DFT results

(001)-oriented Mg₃ZnIn₂ surface (space group No. 123), terminated by half a layer of Mg over In by DFT-r2SCAN -> perpendicular relaxation of the outermost magnesium atoms away from the slab's central plane -0.33 angstrom
BaMg₂Ni (space group No. 63) by DFT-r2SCAN -> elastic stiffness constant C44 19.2 GPa, elastic stiffness constant C55 26.3 GPa, elastic stiffness constant C66 19.7 GPa
AlAs (aluminum arsenide), vanadium interstitial migration, net charge 0, unpaired electrons: 5 by RPA+ on r²SCAN's orbitals -> ΔEm for three-dimensional migration 1.07 eV
Y2PtGe (space group P21/m), (012) surface by DFT-r2SCAN -> γ_surf 1.10 J/m^2
CeAgGe (space group No. 186), calculated at 300 K by DFT-r2SCAN -> phononic part of the thermal conductivity 2.9 W/m·K, isotopically pure κph 3.0 W/m·K, polycrystalline lattice thermal conductivity (100 nm grain size) 1.9 W/m·K, lattice heat diffusivity 1.7 mm²/s, isochoric volumetric heat capacity 1.74 MJ/(m³ K), heat-capacity-weighted mean anharmonic linewidth relative to frequency (%) 1.7
K₂SO₄ (potassium sulfate) (space group No. 62), conduction electrons by r²SCAN+SOC -> S (600 K, doping 1e+18 cm⁻³) -498 uV/K, S (600 K, doping 1e+19 cm⁻³) -303 uV/K, S (600 K, doping 1e+20 cm⁻³) -127 uV/K
(110)-oriented Li₈Ca surface (space group No. 139) by DFT-r2SCAN -> ΔE_ads of undissociated N₂ at the r²SCAN level -2.37 eV
ScVSi (space group No. 62) by DFT-r2SCAN -> number of 3d electrons per scandium atom in filled states 1.9, centroid of the occupied Sc 3d PDOS (EF = 0) -1.81 eV, number of 3d electrons per vanadium atom in filled states 3.9, centroid of the occupied V 3d PDOS (EF = 0) -1.63 eV, number of 3p electrons per silicon atom in filled states 3.4, centroid of the occupied Si 3p PDOS (EF = 0) -2.75 eV